| crystal | theory | remark | κ_min (Cahill-Pohl, 300 K) [W m⁻¹ K⁻¹] | κ_min (Cahill-Pohl, high-T limit) [W m⁻¹ K⁻¹] | longitudinal elastic wave speed [km s⁻¹] | transverse sound speed c_T [km s⁻¹] |
|---|---|---|---|---|---|---|
| non-crystalline Se-As (49 at.% As, balance Se) | r2SCAN+rVV10 | a learned potential made the glass; its conductivities tend to be high | 0.28 | 0.28 | 2.30 | 1.20 |
| non-crystalline Si29.6Al7.9O45.7N16.9 | r2SCAN+rVV10 | a learned potential made the glass | 1.3 | 1.6 | 7.34 | 4.22 |
| non-crystalline HZO (Zr:Hf = 90:10) | r2SCAN+rVV10 | a learned potential made the glass | 1.1 | 1.3 | 5.94 | 3.06 |
| non-crystalline aluminum silicon yttrium oxide (Al0.45Si0.3Y0.25O1.65) | r2SCAN+rVV10 | a learned potential made the glass | 1.1 | 1.3 | 6.32 | 3.37 |
| non-crystalline S-Sb (21 at.% Sb, balance S) | r2SCAN+rVV10 | a learned potential made the glass; its conductivities tend to be high | 0.32 | 0.32 | 2.52 | 1.36 |
| non-crystalline (La0.54Al0.46)2O3 | r2SCAN+rVV10 | a learned potential made the glass | 0.87 | 0.96 | 5.06 | 2.61 |
| non-crystalline aluminum silicon barium oxide (Al0.41Si0.35Ba0.24O1.555) | r2SCAN+rVV10 | a learned potential made the glass | 0.88 | 0.97 | 5.00 | 2.75 |
| non-crystalline IGZO (Ga:Zn:In = 50:27:23) | r2SCAN+rVV10 | a learned potential made the glass | 0.96 | 1.1 | 5.07 | 2.63 |
| non-crystalline Se-Ge-As (38 at.% Ge and 19 at.% As, balance Se) | r2SCAN+rVV10 | a learned potential made the glass; its conductivities tend to be high | 0.36 | 0.37 | 2.81 | 1.57 |
| amorphous Sn76Mg24 oxide | r2SCAN+rVV10 | a learned potential made the glass | 1.0 | 1.1 | 5.38 | 2.84 |
| non-crystalline zinc indium silicon oxide (Zn0.52In0.29Si0.19O1.335) | r2SCAN+rVV10 | a learned potential made the glass | 0.93 | 1.0 | 4.96 | 2.53 |
| non-crystalline hafnium aluminum titanium oxide (Hf0.59Al0.34Ti0.07O1.83) | r2SCAN+rVV10 | a learned potential made the glass | 1.0 | 1.2 | 5.31 | 2.76 |
| non-crystalline aluminum scandium silicon oxide (Al0.55Sc0.35Si0.1O1.55) | r2SCAN+rVV10 | a learned potential made the glass | 1.3 | 1.6 | 7.18 | 3.89 |
| non-crystalline Si-Ti-Mg-O (cation ratio Si:Ti:Mg = 79:16:5) | r2SCAN+rVV10 | a learned potential made the glass | 0.98 | 1.1 | 5.55 | 3.29 |
| amorphous Ge5S50Te45 | r2SCAN+rVV10 | a learned potential made the glass; its conductivities tend to be high | 0.27 | 0.28 | 2.33 | 1.26 |
| amorphous Zr44Hf37Ta19 oxide | r2SCAN+rVV10 | a learned potential made the glass | 0.95 | 1.1 | 5.00 | 2.60 |
| amorphous Ta52Ba19Ti17W12 oxide | r2SCAN+rVV10 | a learned potential made the glass | 0.68 | 0.72 | 3.79 | 2.05 |
| amorphous Ga9Se82S9 | r2SCAN+rVV10 | a learned potential made the glass; its conductivities tend to be high | 0.26 | 0.26 | 2.15 | 1.16 |
| non-crystalline zirconium tungsten oxide (Zr0.6W0.4O2.4) | r2SCAN+rVV10 | a learned potential made the glass | 0.80 | 0.87 | 4.35 | 2.32 |
| non-crystalline Si29.3Ba13.2O28.7N28.7 | r2SCAN+rVV10 | a learned potential made the glass | 0.93 | 1.1 | 5.46 | 3.04 |
| amorphous In83Si17 oxide | r2SCAN+rVV10 | a learned potential made the glass | 0.89 | 0.99 | 4.97 | 2.45 |
| amorphous Hf59Si30Zr11 oxide | r2SCAN+rVV10 | a learned potential made the glass | 0.92 | 1.0 | 4.76 | 2.60 |
| amorphous Si77Ca23 oxynitride with 52% N | r2SCAN+rVV10 | a learned potential made the glass | 1.3 | 1.6 | 7.37 | 4.21 |
| non-crystalline silicon phosphorus calcium oxide (Si0.71P0.18Ca0.11O1.98) | r2SCAN+rVV10 | a learned potential made the glass | 0.97 | 1.1 | 5.31 | 3.15 |